1. Bi4Zn3AgBa2 (P-4m2): r2SCAN+rVV10 400–700 nm absorption cross section per volume of a sphere in water in the small-particle limit 13 μm²/μm³, 700–1350 nm absorption cross section per volume of a sphere in water in the small-particle limit 6.4 μm²/μm³
2. NbHfSi (P4/nmm): r²SCAN 400–700 nm absorption cross section per volume of a sphere in water in the small-particle limit 12 μm²/μm³, 700–1350 nm absorption cross section per volume of a sphere in water in the small-particle limit 4.9 μm²/μm³
3. AlZn3Ag2 (C2/c): r²SCAN 400–700 nm absorption cross section per volume of a sphere in water in the small-particle limit 9.3 μm²/μm³, 700–1350 nm absorption cross section per volume of a sphere in water in the small-particle limit 2.0 μm²/μm³
4. SrCaGa2Al2 (P-3m1): r²SCAN 400–700 nm absorption cross section per volume of a sphere in water in the small-particle limit 17 μm²/μm³, 700–1350 nm absorption cross section per volume of a sphere in water in the small-particle limit 5.7 μm²/μm³
5. SnRh2La2 (Immm): r²SCAN 400–700 nm absorption cross section per volume of a sphere in water in the small-particle limit 14 μm²/μm³, 700–1350 nm absorption cross section per volume of a sphere in water in the small-particle limit 6.2 μm²/μm³
6. Rh2CaBaN2 (P-4m2): r²SCAN 400–700 nm absorption cross section per volume of a sphere in water in the small-particle limit 28 μm²/μm³, 700–1350 nm absorption cross section per volume of a sphere in water in the small-particle limit 6.6 μm²/μm³
7. ordered UGa1.5Al0.5 (P6_3/mmc): r²SCAN 400–700 nm absorption cross section per volume of a sphere in water in the small-particle limit 11 μm²/μm³, 700–1350 nm absorption cross section per volume of a sphere in water in the small-particle limit 3.9 μm²/μm³
8. ScPd3In2 (P-3m1): r²SCAN 400–700 nm absorption cross section per volume of a sphere in water in the small-particle limit 22 μm²/μm³, 700–1350 nm absorption cross section per volume of a sphere in water in the small-particle limit 6.6 μm²/μm³
9. InCu2LaSi (P4/nmm): r²SCAN 400–700 nm absorption cross section per volume of a sphere in water in the small-particle limit 16 μm²/μm³, 700–1350 nm absorption cross section per volume of a sphere in water in the small-particle limit 8.1 μm²/μm³
10. SnZn2Ni5 (I4/mmm): r²SCAN 400–700 nm absorption cross section per volume of a sphere in water in the small-particle limit 24 μm²/μm³, 700–1350 nm absorption cross section per volume of a sphere in water in the small-particle limit 4.4 μm²/μm³
11. ScNiZn11 (C2/m): r²SCAN 400–700 nm absorption cross section per volume of a sphere in water in the small-particle limit 11 μm²/μm³, 700–1350 nm absorption cross section per volume of a sphere in water in the small-particle limit 4.7 μm²/μm³
12. B2 thorium monotelluride: r2SCAN+rVV10 400–700 nm absorption cross section per volume of a sphere in water in the small-particle limit 17 μm²/μm³, 700–1350 nm absorption cross section per volume of a sphere in water in the small-particle limit 8.0 μm²/μm³
13. Bi2SnIn6 (Amm2): r2SCAN+rVV10 400–700 nm absorption cross section per volume of a sphere in water in the small-particle limit 7.6 μm²/μm³, 700–1350 nm absorption cross section per volume of a sphere in water in the small-particle limit 2.3 μm²/μm³
14. Hf2AsS2 (R-3m): r2SCAN+rVV10 400–700 nm absorption cross section per volume of a sphere in water in the small-particle limit 14 μm²/μm³, 700–1350 nm absorption cross section per volume of a sphere in water in the small-particle limit 8.4 μm²/μm³
15. Ga10PdLa2 (I4/mmm): r²SCAN 400–700 nm absorption cross section per volume of a sphere in water in the small-particle limit 11 μm²/μm³, 700–1350 nm absorption cross section per volume of a sphere in water in the small-particle limit 3.8 μm²/μm³
16. MnZr5 (Cmmm): r²SCAN 400–700 nm absorption cross section per volume of a sphere in water in the small-particle limit 11 μm²/μm³, 700–1350 nm absorption cross section per volume of a sphere in water in the small-particle limit 4.2 μm²/μm³
17. Ni5GaS (P4/mmm): r²SCAN 400–700 nm absorption cross section per volume of a sphere in water in the small-particle limit 21 μm²/μm³, 700–1350 nm absorption cross section per volume of a sphere in water in the small-particle limit 3.6 μm²/μm³
18. Y5Ga3 (P4/ncc): r²SCAN 400–700 nm absorption cross section per volume of a sphere in water in the small-particle limit 26 μm²/μm³, 700–1350 nm absorption cross section per volume of a sphere in water in the small-particle limit 4.9 μm²/μm³
19. full-Heusler MnRu2Ge: r²SCAN 400–700 nm absorption cross section per volume of a sphere in water in the small-particle limit 9.2 μm²/μm³, 700–1350 nm absorption cross section per volume of a sphere in water in the small-particle limit 4.2 μm²/μm³
20. Pd2Ba3O7 (I4/mmm): r²SCAN 400–700 nm absorption cross section per volume of a sphere in water in the small-particle limit 23 μm²/μm³, 700–1350 nm absorption cross section per volume of a sphere in water in the small-particle limit 17 μm²/μm³
21. Al3RuY3Ge2 (P-62m): r²SCAN 400–700 nm absorption cross section per volume of a sphere in water in the small-particle limit 9.2 μm²/μm³, 700–1350 nm absorption cross section per volume of a sphere in water in the small-particle limit 3.5 μm²/μm³
22. TiRhPtCu (Pmmm): r²SCAN 400–700 nm absorption cross section per volume of a sphere in water in the small-particle limit 7.0 μm²/μm³, 700–1350 nm absorption cross section per volume of a sphere in water in the small-particle limit 1.8 μm²/μm³
23. GaAuSr2 (P2_1/m): r²SCAN 400–700 nm absorption cross section per volume of a sphere in water in the small-particle limit 35 μm²/μm³, 700–1350 nm absorption cross section per volume of a sphere in water in the small-particle limit 7.1 μm²/μm³
24. Sr2NiPd3Ge4 (P-4m2): r²SCAN 400–700 nm absorption cross section per volume of a sphere in water in the small-particle limit 33 μm²/μm³, 700–1350 nm absorption cross section per volume of a sphere in water in the small-particle limit 4.5 μm²/μm³